Calculated properties

crystal	space group	functional	result
rhombohedral ordered In0.4Al0.6As0.8P0.2	R3m	DFT (r2SCAN)	E_form -0.51 eV per atom
triclinic C25H28O4	P1	r²SCAN+rVV10	energy above the ground-state hull 150 meV atom⁻¹; cohesive energy (E_coh) 4.92 eV per atom; density 1.35 g/cm^3
trigonal Pd-Au compound Pd2Au7	P-31m	DFT (LDA)	DOS within ~0.4 eV of EF 0.402 states/eV per atom
TlIn4Br5	Immm	r²SCAN+rVV10	minimum indium–bromine bond distance d_min 3.27 Å; minimum thallium–bromine bond distance d_min 3.28 Å